Calculated properties

[r2SCAN] beta-Si₃N₄, substitutional hafnium impurity at the silicon site adjacent to a substitutional phosphorus impurity at the silicon site (remark: some electrons of Hf_Si(-2) may be the host's own): pairing energy for Hf(Si)′′ + P(Si)′ → (Hf(Si)-P(Si))′′′ (energy released on pairing) = 1.39 eV
[r2SCAN] zincblende BN, substitutional oxygen impurity at the nitrogen site adjacent to a substitutional oxygen impurity at the nitrogen site: pairing energy for O(N)• + O(N)• → (O(N)-O(N))•• (energy released on pairing) = -0.74 eV, pairing energy for O(N)′ + O(N)• → (O(N)-O(N))× (energy released on pairing) = 1.93 eV
[HSE06] HfO2 in Pca21, Al on Hf's site next to Ti on Hf's site (remark: the host may rearrange around Al_Hf–Ti_Hf(+1)): pairing energy for Al(Hf)× + Ti(Hf)• → (Al(Hf)-Ti(Hf))• (energy released on pairing) = 0.35 eV
[HSE06] indium gallium zinc oxide InGaZnO₄ in No. 10, substitutional magnesium impurity at the zinc site adjacent to a substitutional tin impurity at the gallium site, atomically ordered alloy: pairing energy for Mg(Zn)× + Sn(Ga)• → (Mg(Zn)-Sn(Ga))• (energy released on pairing) = -0.01 eV
[r2SCAN] bixbyite In₂O₃ in No. 206, substitutional hafnium impurity at the indium site adjacent to a substitutional zinc impurity at the indium site: pairing energy for Hf(In)• + Zn(In)× → (Hf(In)-Zn(In))• (energy released on pairing) = 0.14 eV, pairing energy for Hf(In)• + Zn(In)′ → (Hf(In)-Zn(In))× (energy released on pairing) = 0.47 eV
[HSE06] monoclinic ZrO2 in P21/c, Hf on Zr's site next to a vacancy of Zr (remark: the host may rearrange around Hf_Zr–v_Zr(0); Hf_Zr–v_Zr can rearrange into a lower defect; the host may rearrange around v_Zr(0); v_Zr can rearrange into a lower defect): pairing energy for Fermi level at the host's own trapped hole's level (energy released on pairing) = 0.01 eV, pairing energy for neutral pair from neutral constituents (energy released on pairing) = 0.01 eV
[HSE06] fluorite CaF₂, substitutional yttrium impurity at the calcium site adjacent to a hydrogen interstitial: pairing energy for Y(Ca)• + Hᵢ′ → (Y(Ca)-Hᵢ)× (energy released on pairing) = 0.71 eV
[PBE0] HfZrO4 in Pc, Mg on Hf's site next to Mg on Hf's site, an ordered alloy (remark: Mg_Hf–Mg_Hf(-4) can rearrange into a lower defect; Mg_Hf–Mg_Hf(-4) may not be converged): pairing energy for Mg(Hf)′′ + Mg(Hf)′′ → (Mg(Hf)-Mg(Hf))′′′′ (energy released on pairing) = -0.57 eV
[r2SCAN] 4H-SiC, substitutional titanium impurity at the silicon site adjacent to a missing silicon atom (remark: Ti_Si–v_Si(-4) may not be converged; Ti_Si–v_Si can rearrange into a lower defect; v_Si can rearrange into a lower defect): pairing energy for Ti(Si)′ + V(Si)′′′ → (Ti(Si)-V(Si))′′′′ (energy released on pairing) = 0.57 eV
[HSE06] β-Ga₂O₃, substitutional indium impurity at the gallium site adjacent to a substitutional silicon impurity at the gallium site: pairing energy for In(Ga)× + Si(Ga)• → (In(Ga)-Si(Ga))• (energy released on pairing) = 0.08 eV
[r2SCAN] α-quartz SiO₂ in No. 154, substitutional arsenic impurity at the silicon site adjacent to a substitutional germanium impurity at the silicon site: pairing energy for As(Si)• + Ge(Si)× → (As(Si)-Ge(Si))• (energy released on pairing) = 0.09 eV
[HSE06] hexagonal La₂O₃, substitutional nitrogen impurity at the oxygen site adjacent to a substitutional nitrogen impurity at the oxygen site (remark: the host may rearrange around N_O–N_O(+8); N_O–N_O(+8) may not be converged; N_O(+4) may not be converged; a level of N_O–N_O may be missing): pairing energy for N(O)•••• + N(O)•••• → (N(O)-N(O))•••••••• (energy released on pairing) = -0.82 eV
[r2SCAN] zinc-blende CdTe in F-43m, I on Te's site next to a vacancy of Cd: pairing energy for I(Te)• + V(Cd)′′ → (I(Te)-V(Cd))′ (energy released on pairing) = 0.92 eV
[PBE0] MgO in Fm-3m, B on Mg's site next to Ga on Mg's site: pairing energy for B(Mg)• + Ga(Mg)• → (B(Mg)-Ga(Mg))•• (energy released on pairing) = 0.02 eV, pairing energy for B(Mg)• + Ga(Mg)′ → (B(Mg)-Ga(Mg))× (energy released on pairing) = 1.20 eV